Calculated properties

Formula & Space group & Theory & Result \\
\hline
SnTe2 & R-3m & optB86b-vdW & unit cell volume (hexagonal axes) 282.4 Å³; number of atoms in the cell 9 \\
ordered K$_{2}$LiAs$_{0.5}$P$_{0.5}$ & No. 38 & GGA-PBE & unit cell volume (16 atoms) 477.0 Å³ \\
Tl$_{3}$Sb$_{2}$AsTe$_{6}$ & No. 12 & SOGGA & unit cell volume (24 atoms) 737.5 Å³ \\
MgCu$_{2}$SiTe$_{3}$S & No. 8 & HSE06 & unit cell volume (16 atoms) 407.0 Å³; volume per atom 25.44 Å³ \\
Sn$_{3}$Ag$_{2}$Au$_{4}$ & No. 12 & BEEF-vdW & unit cell volume (Z = 2) 392.0 Å³ \\
AlReMn & No. 107 & SOGGA & unit cell volume (6 atoms) 75.68 Å³; volume per atom 12.61 Å³ \\
Zn$_{3}$S$_{2}$Se & No. 119 & BLYP+D3(BJ) & unit cell volume 251.8 Å³; number of formula units Z 2; volume per atom 20.99 Å³ \\
cadmium iodate & No. 143 & r²SCAN & unit cell volume 431.5 Å³; number of atoms in the cell 27; volume per atom 15.98 Å³ \\